r2SCAN gives a (100)-oriented surface of SrAg2SiSe2S2 (C2) (outermost layer Ag, subsurface SeS) a surface formation energy of 0.4 J m⁻².

PBEsol gives a (301)-oriented surface of Ti3BO (Pnma) a surface formation energy of 2.6 J m⁻².

r2SCAN predicts that a (100)-oriented surface of Pd2P2O7 (C2/c) (outermost layer a half layer of Pd, subsurface O) has a surface formation energy of 0.8 J m⁻².

r2SCAN gives a (010)-oriented surface of VO (Cmcm) a surface formation energy of 1.7 J m⁻².

r2SCAN+rVV10 gives a (001)-oriented surface of Ba4AgAsSe2 (P4/mmm) a surface formation energy of 0.4 J m⁻².

r2SCAN predicts that the (100) surface of LiGeBO4 (I-4) has a surface formation energy of 1.7 J m⁻².

r2SCAN gives a (110)-oriented surface of Ni7Ir (Fm-3m) (outermost layer a half layer of Ni, subsurface Ni3Ir) a surface formation energy of 2.5 J m⁻².

r2SCAN+rVV10 gives a (001)-oriented surface of ZrGeO4 (I4_1/a) a surface formation energy of 1.4 J m⁻².

r2SCAN predicts that a (0001)-oriented surface of Zr5Si2B4N2 (P-3m1) has a surface formation energy of 1.4 J m⁻².

r2SCAN+rVV10 predicts that a (010)-oriented surface of Ti3SeS5 (Pmn2_1) has a surface formation energy of 0.3 J m⁻².

r2SCAN gives a (103)-oriented surface of BaIr2P2 (I4/mmm) (outermost layer Ir, subsurface P) a surface formation energy of 0.8 J m⁻².

LDA predicts that a (110)-oriented surface of RuRhAlSi (F-43m) (thickness t = 10.4 Å) (remark: doubtful: it includes the strain energy of another functional's geometry) has a surface formation energy of 1.9 J m⁻².